First-principles data

* orthorhombic vanadium pentoxide in Pmmn, O_i center, optimal growth conditions for forming the defect: r²SCAN+rVV10 with HSE06 band edges (remark: further charges may be stable) defect formation enthalpy with the Fermi energy at midgap 1.83 eV
* MgSeO3 in Pnma, interstitial Mg, in the growth that favours it most: r²SCAN with HSE06 band edges (remark: further charges may be stable) defect formation enthalpy with the Fermi energy at midgap 6.20 eV
* BaHgSe2 in Pmc21, Hg on Ba's site, site 2a at 0 0.39 0.32, in the growth that favours it most: r²SCAN+rVV10 with HSE06 band edges defect formation enthalpy with the Fermi energy at midgap 0.99 eV
* Zn4Te3Se in P-43m, V_Zn center, optimal growth conditions for forming the defect: r²SCAN+rVV10 with HSE06 band edges defect formation enthalpy with the Fermi energy at midgap 0.65 eV
* CuBSeS in Cc, Mn on Cu's site, in the growth that favours it most: r²SCAN with HSE06 band edges defect formation enthalpy with the Fermi energy at midgap 1.61 eV
* MgBeSe2 in I-42d, F_Se center, optimal growth conditions for forming the defect: r²SCAN with HSE06 band edges defect formation enthalpy with the Fermi energy at midgap 1.22 eV
* gamma-InSe in R3m, As on Se's site, site 3a at 0 0 0.28, in the growth that favours it most: r²SCAN+rVV10 with HSE06 band edges defect formation enthalpy with the Fermi energy at midgap 0.79 eV
* Cu6Hg3As4S12 in R3, As_Cu center, 9b lattice site, (x, y, z) = (0.03, 0.6, 0), growth limit where this defect forms most easily: r²SCAN with HSE06 band edges (remark: further charges may be stable) defect formation enthalpy with the Fermi energy at midgap 1.80 eV
* Zr2N2Se in P63/mmc, V_N center, optimal growth conditions for forming the defect: r²SCAN with HSE06 band edges (remark: further charges may be stable) defect formation enthalpy with the Fermi energy at midgap -0.04 eV
* dolomite (calcium magnesium carbonate), F_O center, optimal growth conditions for forming the defect: r²SCAN with HSE06 band edges defect formation enthalpy with the Fermi energy at midgap 2.47 eV
* LiSi2N3 in Cmc21, Li_i center, optimal growth conditions for forming the defect: r²SCAN with HSE06 band edges (remark: further charges may be stable) defect formation enthalpy with the Fermi energy at midgap 1.54 eV
* kesterite Ag2ZnGeS4 in I-4, V_S center, optimal growth conditions for forming the defect: r²SCAN with HSE06 band edges defect formation enthalpy with the Fermi energy at midgap 1.59 eV
* marcasite-type ruthenium diphosphide, As_P center, optimal growth conditions for forming the defect: r²SCAN with HSE06 band edges defect formation enthalpy with the Fermi energy at midgap 0.10 eV
* LiBeP in P4/nmm, Al_Be center, optimal growth conditions for forming the defect: r²SCAN with HSE06 band edges defect formation enthalpy with the Fermi energy at midgap 0.96 eV
* Mg3ZnO4 in Cmmm, V_O center, Wyckoff position 4h (0.25, 0, 0.5), at the chemical potential limit most favourable to the defect: r²SCAN with HSE06 band edges (remark: further charges may be stable) defect formation enthalpy with the Fermi energy at midgap 2.18 eV
* β-strontium orthosilicate, Sm_Sr center, site 4e, (x, y, z) = (0.03, 0.0, 0.3), μ limit with the lowest defect E_form: r²SCAN with HSE06 band edges (remark: further charges may be stable) defect formation enthalpy with the Fermi energy at midgap -0.87 eV
* ZnGa4As4S in R3m, Eu_Zn center, optimal growth conditions for forming the defect: r²SCAN with HSE06 band edges defect formation enthalpy with the Fermi energy at midgap 1.27 eV
* Cu2P7 in C2/m, S_P center, Wyckoff 8j, (x, y, z) = (0.12, 0.34, 0.17), defect E_f minimized over growth conditions: r²SCAN with HSE06 band edges defect formation enthalpy with the Fermi energy at midgap 0.92 eV
* AlTaO4 in I41md, Fe on Ta's site, in the growth that favours it most: r²SCAN with HSE06 band edges defect formation enthalpy with the Fermi energy at midgap 0.93 eV
* Sc2O2S (scandium oxysulfide) in P63/mmc, V_Sc center, optimal growth conditions for forming the defect: r²SCAN with HSE06 band edges defect formation enthalpy with the Fermi energy at midgap 1.91 eV
* K3AlAs2 in P-1, Ba_K center, most favourable growth environment for this defect, position 2i, (x, y, z) = (0.46, 0.42, 0.31): r²SCAN+rVV10 with HSE06 band edges defect formation enthalpy with the Fermi energy at midgap 0.04 eV
* α-potassium bifluoride, Pm_K center, optimal growth conditions for forming the defect: r²SCAN with HSE06 band edges defect formation enthalpy with the Fermi energy at midgap 1.47 eV
* Bi4V2O11 in P-1, interstitial O, in the growth that favours it most: r²SCAN with HSE06 band edges (remark: further charges may be stable) defect formation enthalpy with the Fermi energy at midgap 0.88 eV
* Ag2GeO3 (silver metagermanate) in P212121, Ga_Ge center, assuming phase equilibrium with the bulk decomposition products: r²SCAN with HSE06 band edges (remark: further charges may be stable) defect formation enthalpy with the Fermi energy at midgap 0.88 eV
* GeAt4O12 in P-1, O_i center, assuming phase equilibrium with the bulk decomposition products: r²SCAN with HSE06 band edges defect formation enthalpy with the Fermi energy at midgap 1.67 eV
* CsAs2Se3 in Pnma, Cl_Se center, Wyckoff 4c, x = 0.09, y = 0.25, z = 0.59, in the chemical potential limit that most favors the defect: r²SCAN+rVV10 with HSE06 band edges defect formation enthalpy with the Fermi energy at midgap 1.06 eV
* BaAsSe3 in P21/c, I_Se center, site 4e, (x, y, z) = (0.36, 0.5, 0.27), μ limit with the lowest defect E_form: r²SCAN+rVV10 with HSE06 band edges defect formation enthalpy with the Fermi energy at midgap 1.60 eV
* K2NiF4-type Sr2HfO4, Dy_Sr center, optimal growth conditions for forming the defect: r²SCAN with HSE06 band edges (remark: The perfect crystal gains by a distortion that a defect or a carrier set off in another calculation, so it is probably unstable at 0 K, and these numbers are for the undistorted form) defect formation enthalpy with the Fermi energy at midgap -0.69 eV
* ZnInGaO4 (indium gallium zinc oxide) in Cmcm, In_Zn center, optimal growth conditions for forming the defect: r²SCAN with HSE06 band edges (remark: further charges may be stable) defect formation enthalpy with the Fermi energy at midgap -0.77 eV
* In2Se3 (indium(III) selenide) in Cc, Zn_In center, 4a site (0.03, 0.26, 0.5), most favorable growth conditions for the defect: r²SCAN+rVV10 with HSE06 band edges (remark: further charges may be stable) defect formation enthalpy with the Fermi energy at midgap 0.62 eV
* Ba3CaSi2 in Ibam, Ba vacancy, site 4a at 0 0 0.25, in the growth that favours it most: r²SCAN with HSE06 band edges (remark: further charges may be stable) defect formation enthalpy with the Fermi energy at midgap 1.47 eV
* Bi2MgO6 (magnesium bismuthate) in P42/mnm, Tm_Bi center, assuming phase equilibrium with the bulk decomposition products: r²SCAN with HSE06 band edges (remark: further charges may be stable) defect formation enthalpy with the Fermi energy at midgap 3.43 eV